Calculated properties

formula	symmetry	system	method	result
CuMn₂AlO₆ (001)	C2/m	on: cation	r2SCAN+U	E_ads(CO) on a metal or metalloid ion -2.01 eV; E_ads(H₂O) on a metal or metalloid ion -1.26 eV; cation-site adsorption energy of CO relative to that of H₂O -0.75 eV
PtHf7V8W4O48	P1	(010) surface, on: cation	r2SCAN meta-GGA	E_ads(CO) on a metal or metalloid ion -1.94 eV